NiV₄S₈ (nickel vanadium sulfide) in C2/m, No. 12, (31-2) face, outermost layer S, subsurface S and V, from the bulk band edges; r²SCAN; surface electron affinity χ: 5.4 eV